r²SCAN predicts that monoclinic CaSi2O5 has a cell volume of 321.3 Å³ and a number of atoms in the cell of 32. GAM predicts that AgNi3PdSn in R3m, #160 has a volume of the conventional unit cell (hexagonal axes, Z = 3) of 267.9 Å³ and a volume per atom of 14.88 Å³. r²SCAN gives PdTlAs in P4/nmm, #129 a volume of the unit cell (Z = 2) of 141.1 Å³ and a volume per atom of 23.51 Å³. MS1 gives MgSn3 in P4/mmm, #123 a unit cell volume of 100.0 Å³, a number of atoms in the cell of 4 and a volume per atom of 25.01 Å³. MACE-MPA-0 (machine-learned potential) predicts that InLiO in P-42m has a cell volume V (Z = 4) of 201.3 Å³. LDA predicts that GaAl3As2PSb in Cm has a volume of the unit cell (16 atoms) of 369.9 Å³. r²SCAN predicts that HfTiAl in P6_3/mmc, #194 has a unit cell volume of 110.0 Å³, a number of atoms in the cell of 6 and a volume per atom of 18.33 Å³. r²SCAN gives Ge5S4Te in I-4m2 a unit cell volume of 452.2 Å³ and a number of formula units Z of 2. r²SCAN predicts that PbSn in Pmma, #51 has a conventional cell volume (4 atoms) of 154.5 Å³. r²SCAN predicts that CaCdBe(SeO4)F4 in I-4m2, #119 has a cell volume of 308.2 Å³ and a number of formula units Z of 2. PET-OMAD-S (machine-learned potential) gives ZnSiP2 in P3m1, #156 a conventional cell volume of 75.55 Å³ and a number of formula units Z of 1. HISS predicts that Pb2ZnSnSe4 in P2/m, #10 has a unit cell volume of 206.9 Å³, a number of formula units Z of 1 and a volume per atom of 25.87 Å³. PBEsol gives Mg2CdIr9 in Imm2, #44 a volume of the unit cell (24 atoms) of 347.4 Å³. PBEsol gives Ta2Nb2WSi5 in R-3m, #166 a unit-cell volume (hexagonal axes) of 489.3 Å³ and a number of formula units Z of 3. r²SCAN gives LaNbN2 in P6_3/mmc, #194 a cell volume V of 107.8 Å³, a number of atoms in the cell of 8 and a volume per atom of 13.47 Å³. PBE gives InScNAs in P3m1, #156 a unit cell volume of 83.30 Å³ and a number of formula units Z of 1.